First-principles data

1. Li₅CuO₄ (C2/m), neutral Cu monovacancy, 40-site supercell: vdW-DF-cx computed E_gap (HOMO-LUMO) 0.019 eV
2. InGaBAs₃ (P1), Cd substitutional on Ga (site 2 of 2), 1 in every 4 substituted: r2SCAN+rVV10 computed E_gap (HOMO-LUMO) 0.000 eV
3. kesterite Cu2ZnGeS4 (I-4), Pd substituting for Ge, 1 in 4: PBEsol computed E_gap (HOMO-LUMO) 0.000 eV
4. Cs₄Au₃Ag (Pmm2), Zn substitutional on Ag, 1 in every 4 substituted: HSE06 computed E_gap (HOMO-LUMO) 0.000 eV
5. In₄N₂PAs (Pmm2): LDA computed E_gap (HOMO-LUMO) 0.000 eV
6. B20 CoSi (P2₁3), Mo substitutional on Co, 1 in every 16 substituted: optB86b-vdW computed E_gap (HOMO-LUMO) 0.000 eV
7. Ga₆Al₃As₅TeSb₃ (P31m), intermediate pair configuration: r2SCAN computed E_gap (HOMO-LUMO) 0.000 eV
8. In₅GaAs₃Sb₃ (P3m1), neutral In monovacancy (site 5 of 5), 36-site supercell: optPBE-vdW computed E_gap (HOMO-LUMO) 0.000 eV
9. kesterite Cu₂ZnSnSe₄ (I4̄), Cd substitutional on Sn, 1 in every 4 substituted: HSE06 computed E_gap (HOMO-LUMO) 0.000 eV
10. AgAlTe2 (I-42d), V substituting for Ag, 1 in 8: r2SCAN+D3(BJ)-ATM computed E_gap (HOMO-LUMO) 0.287 eV